Computed values

According to anisotropic Eliashberg theory in r²SCAN, Y5In2O2 in Imma has an anisotropic Eliashberg Tc (r2SCAN, with any spin-orbit correction) of 0.0 K.
According to BEEF-vdW, Al2SeSCl2 in P-1, triclinic has an average volume per atom of 28 Å³/atom.
According to r2SCAN, Y6MgAl5 in Cmmm, orthorhombic has an Eliashberg coupling constant λ of 0.19, a proportion of the total e-ph coupling strength λ carried by the three lowest-lying branches of 16 %, a superconducting critical temperature Tc of 0.00 K, an anisotropic Tc of 0.00 K, an electronic heat capacity coefficient renormalised by electron-phonon coupling of 12 mJ/(K² mol of formula units) and a total density of states at EF (spin up + spin down) of 0.36 per eV per atom.
At the r2SCAN level, lithium metasilicate in Cmc21, orthorhombic shows a G-modulus of 55.2 GPa, a Young modulus of 135 GPa, a ν of 0.23, a crystal density of 2.55 g cm⁻³, a K of 82.1 GPa and a universal anisotropy of 0.20. In the lab, Li2SiO3 (Cmc21) shows a density of 2.54 g/cm³ (single crystal).